First-principles data

Crystal  Symmetry  Method  Long-wavelength limit of the optical refractive index n_∞  Electronic dielectric constant  RI at 589 nm  Birefringence Δn at long wavelengths  Birefringence at 589 nm  Reciprocal dispersive power
Ca3 I8 Na2  C2/m  r2SCAN+rVV10 shifted to the HSE06 gap  1.88  3.54  1.93  0.008  0.008  25